First-principles data

r²SCAN + SOC gives TaPtTe5 [Cmcm] (remark: The undoped crystal's own electrons and holes change the coefficient by 10 μV/K or more up to 10²¹ per cm³ at 300 K, up to 10²¹ at 600 K and up to 10²¹ at 900 K, and the second set's often at heavier doping and lower temperature too. Those values, of which some even have their sign reversed, hang on the overlap, and on giving electrons and holes the same relaxation time. r2SCAN can close a real gap) an undoped thermopower at 300 K with ∇T along c of -1 μV K⁻¹, an undoped thermopower at 600 K with ∇T along c of -6 μV K⁻¹ and an undoped thermopower at 900 K with ∇T along c of -13 μV K⁻¹.